BEEF-vdW run on TaW (space group Fd-3m, cubic), N at an interstitial site finished: volume occupied by a single inserted N atom = 7.7 Å³, change in total magnetization of the cell upon insertion of one N atom = 0.00 Bohr magnetons